First-principles data

[optB86b-vdW] orthorhombic SnS (space group Pnma, No. 62): unit cell volume (8 atoms) = 195.1 Å³
[HSEsol] Sr3Zr3Se2S4 (space group P-62m): cell volume V (12 atoms) = 256.6 Å³
[SevenNet-0 (machine-learned potential)] B-Ta2O5: unit cell volume (28 atoms) = 348.1 Å³
[vdW-DF2] COSe (space group R3m, No. 160): cell volume (hexagonal axes, 9 atoms) = 219.9 Å³
[DFT (r2SCAN)] ordered Mo0.5W0.5Si2 (space group P4/nmm, No. 129): unit cell volume (12 atoms) = 160.9 Å³
[hybrid DFT (HSE06)] KSCl5 (space group C2): unit cell volume = 403.3 Å³, number of formula units Z = 2
[AM05] Cr2SbTe (space group P-6m2): cell volume V = 79.11 Å³, number of formula units Z = 1, volume per atom = 19.78 Å³
[SevenNet-0 (machine-learned potential)] MgAl2TiO6 (space group P-3m1): conventional cell volume (Z = 1) = 114.6 Å³
[r²SCAN+rVV10] Ta2FeSe5 (space group Cmcm, No. 63): volume of the conventional unit cell (Z = 4) = 711.4 Å³, volume per atom = 22.23 Å³
[DFT (PBE)] wurtzite GaP: conventional cell volume (4 atoms) = 83.36 Å³
[DFT (PBE)] AuCoMn2P2 (space group Pmn21, No. 31): unit cell volume = 165.6 Å³, number of formula units Z = 2
[r²SCAN+D3(BJ)] Tl2O2ClBr (space group Pmm2, No. 25): unit-cell volume (6 atoms) = 132.6 Å³, volume per atom = 22.11 Å³